First-principles data

| Crystal | Space group | Case | Method | Result |
|---|---|---|---|---|
| rhombohedral Sc₃HfTiN₅ | #160 | - | r2SCAN | minimum ħω_p over polarizations 3.44 eV; middle principal plasma frequency normalised by the highest 1; solar absorption efficiency of a flat surface 44 %; light transmittance τv of a layer of thickness 200 nm under daylight illumination 6 %; plasmonic figure of merit −ε′/ε″ at 555 nm 0.00; power reflection coefficient at 555 nm 7 % |
| rhombohedral Y₅N₃F₄ | #166 | - | r2SCAN+D4 | minimum ħω_p over polarizations 0.81 eV; middle principal plasma frequency normalised by the highest 1; solar absorption efficiency of a flat surface 53 % |
| Ca3Sc2S5 | R-3m | wavelength: 555, thickness: 200 | r2SCAN | minimum ħω_p over polarizations 1.46 eV; middle principal plasma frequency normalised by the highest 1; photon-energy span of the optically clear window above the lowest-lying plasmon mode 0.00 eV; power reflection coefficient at 555 nm 9 %; plasmonic figure of merit −ε′/ε″ at 555 nm 0.00; lightness L* 36 |
| cubic Sc₃Se₃S | #214 | - | r2SCAN | minimum ħω_p over polarizations 2.74 eV; middle principal plasma frequency normalised by the highest 1; solar absorption efficiency of a flat surface 69 %; light transmittance τv of a layer of thickness 10 nm under daylight illumination 57 %; plasmonic figure of merit −ε′/ε″ at 633 nm 0.00; power reflection coefficient at 633 nm 23 % |